DFT results

r2SCAN run on Ac2BiO2 (Cmce) finished: unit-cell volume = 1052 Å³, number of atoms in the cell = 40
r2SCAN run on MgPd6Au (P4/mmm) finished: unit-cell volume (8 atoms) = 122.8 Å³